Simulation summary

With r2SCAN meta-GGA, we obtain for Nb2V3Rh (P63/mmc) an absorption cross section per unit volume of a small sphere in water from 400 to 700 nm of 10 μm²/μm³ and an absorption cross section per unit volume of a small sphere in water from 700 to 1350 nm of 3.4 μm²/μm³.
With r2SCAN meta-GGA, we obtain for tetragonal Hf2ZrPt (P4/mmm) an absorption cross section per unit volume of a small sphere in water from 400 to 700 nm of 16 μm²/μm³ and an absorption cross section per unit volume of a small sphere in water from 700 to 1350 nm of 4.4 μm²/μm³.
Calculations on hexagonal TaV2B6 (P6/mmm) with r2SCAN meta-GGA yield an absorption cross section per unit volume of a small sphere in water from 400 to 700 nm of 19 μm²/μm³ and an absorption cross section per unit volume of a small sphere in water from 700 to 1350 nm of 4.3 μm²/μm³.
With r2SCAN meta-GGA, we obtain for cubic PtCuAl2 (Fm-3m) an absorption cross section per unit volume of a small sphere in water from 400 to 700 nm of 17 μm²/μm³ and an absorption cross section per unit volume of a small sphere in water from 700 to 1350 nm of 8.2 μm²/μm³.
With r2SCAN meta-GGA, we obtain for ScCu (Pnma) an absorption cross section per unit volume of a small sphere in water from 400 to 700 nm of 22 μm²/μm³ and an absorption cross section per unit volume of a small sphere in water from 700 to 1350 nm of 7.0 μm²/μm³.
With r2SCAN meta-GGA, we obtain for orthorhombic Sr3Pt2Zn3 (Cmcm) an absorption cross section per unit volume of a small sphere in water from 400 to 700 nm of 24 μm²/μm³ and an absorption cross section per unit volume of a small sphere in water from 700 to 1350 nm of 7.0 μm²/μm³.
With r2SCAN meta-GGA, we obtain for Ni6ZnP (R-3m) an absorption cross section per unit volume of a small sphere in water from 400 to 700 nm of 18 μm²/μm³ and an absorption cross section per unit volume of a small sphere in water from 700 to 1350 nm of 5.6 μm²/μm³.
With r2SCAN meta-GGA, we obtain for monoclinic Ba3PdPt (C2/m) an absorption cross section per unit volume of a small sphere in water from 400 to 700 nm of 24 μm²/μm³ and an absorption cross section per unit volume of a small sphere in water from 700 to 1350 nm of 11 μm²/μm³.
Calculations on hexagonal LaAl2 (P63/mmc) with r2SCAN meta-GGA yield an absorption cross section per unit volume of a small sphere in water from 400 to 700 nm of 12 μm²/μm³ and an absorption cross section per unit volume of a small sphere in water from 700 to 1350 nm of 4.0 μm²/μm³.
Calculations on monoclinic Ca2PtP2 (C2/m) with r2SCAN meta-GGA yield an absorption cross section per unit volume of a small sphere in water from 400 to 700 nm of 15 μm²/μm³ and an absorption cross section per unit volume of a small sphere in water from 700 to 1350 nm of 6.9 μm²/μm³.
Calculations on ZrB12 (Fm-3m) with r2SCAN meta-GGA yield an absorption cross section per unit volume of a small sphere in water from 400 to 700 nm of 20 μm²/μm³ and an absorption cross section per unit volume of a small sphere in water from 700 to 1350 nm of 10 μm²/μm³.
Calculations on monoclinic Th4GeAsTe2 (P2/m) with r2SCAN+rVV10 yield an absorption cross section per unit volume of a small sphere in water from 400 to 700 nm of 15 μm²/μm³ and an absorption cross section per unit volume of a small sphere in water from 700 to 1350 nm of 14 μm²/μm³.